DFT results

Q: What does PBEsol+U give for a nanosheet of americium(III) oxybromide (+0.75% in-plane biaxial strain)?
A: The net magnetic moment μ is 2.00 Bohr magnetons per atom.

Task: estimate the r2SCAN result for rhombohedral BSO4F (#146).
Answer: net magnetic moment μ 0.00 Bohr magnetons per atom

Task: estimate the r2SCAN+rVV10 result for tetragonal Rb4ZrSe4 (rubidium zirconium selenide) (#137).
Answer: net magnetic moment μ 0.00 Bohr magnetons per atom

Q: What does SOGGA11 give for orthorhombic Fe6Co2NiSi3 (iron cobalt nickel silicide) (#44)?
A: The net magnetic moment μ is 1.26 Bohr magnetons per atom.